Within r²SCAN, CuNi5Se8 [F-43m] is found to have a formation energy per atom of -0.3 eV/atom. Rb3SiO3(NH2) [P-1] was studied in r²SCAN, where its formation energy per atom equals -1.7 eV/atom. Ir4Ni3Ga [I4/mmm] was studied in GGA-PBEsol, where its formation energy per atom equals 0.0 eV/atom. Within r²SCAN+rVV10, KAcSiS4 [P21/m] is found to have a formation energy per atom of -1.7 eV/atom. Within SevenNet-l3i5 (machine-learned potential), LaLuO3 (lanthanum lutetium oxide) [P63/mmc] is found to have a formation energy per atom of -3.6 eV/atom. Within r²SCAN+rVV10, Be2Si2P3As [P1] (P1 ordering, 58% unlike pairs) (remark: doubtful: it includes the strain energy of another functional's geometry) is found to have a formation energy per atom of -0.4 eV/atom. LuOsPd [P1] was studied in r²SCAN, where its formation energy per atom equals -0.5 eV/atom. Within r²SCAN, Mg4SSe2Te [I-42m] is found to have a formation energy per atom of -1.4 eV/atom. Mg2PbSnP4 [I-4] was studied in r²SCAN, where its formation energy per atom equals -0.3 eV/atom. Sc4MnGa3 [R-3m] was studied in r²SCAN, where its formation energy per atom equals -0.5 eV/atom. Within GGA-PBEsol, PaUTi [P-6m2] is found to have a formation energy per atom of 0.0 eV/atom. Within GGA-PBEsol, Zr2Sn [P63/mmc] is found to have a formation energy per atom of -0.5 eV/atom. Within DFT-LDA, CaB2S4 [Cccm] is found to have a formation energy per atom of -1.1 eV/atom. Fe2Pt [I41/amd] was studied in r²SCAN, where its formation energy per atom equals -0.2 eV/atom. LaAu2Ge2 [I4/mmm] was studied in r²SCAN, where its formation energy per atom equals -0.6 eV/atom. C16H23NO8 [P1] was studied in r²SCAN+rVV10, where its formation energy per atom equals -0.3 eV/atom. MnO2 (manganese dioxide) [Pbcn] was studied in r²SCAN+U+rVV10, where its formation energy per atom equals -1.8 eV/atom. In the lab, MnO2 (pyrolusite, β, P42/mnm) shows a formation enthalpy of -520.03 kJ/mol. Within r²SCAN, a random alloy of Mo0.733Ta0.267B [Cmcm] is found to have a formation energy per atom of -0.6 eV/atom. Within mBEEF, Hf3ZrSe6Te2 [P2/m] (remark: doubtful: it includes the strain energy of another functional's geometry) is found to have a formation energy per atom of -1.3 eV/atom. Within r²SCAN+rVV10, K2CaCdSb2 [P-4m2] is found to have a formation energy per atom of -0.8 eV/atom. LaYZn2Ga2 [P-3m1] was studied in MS1 (remark: doubtful: it includes the strain energy of another functional's geometry), where its formation energy per atom equals -0.6 eV/atom. Tl3PmSb2S6 [C2/m] was studied in r²SCAN+rVV10, where its formation energy per atom equals -0.8 eV/atom. Within GGA-PBE, LiTi2O4 spinel is found to have a formation energy per atom of -2.9 eV/atom. LaV3O9 [C2221] was studied in r²SCAN, where its formation energy per atom equals -2.8 eV/atom.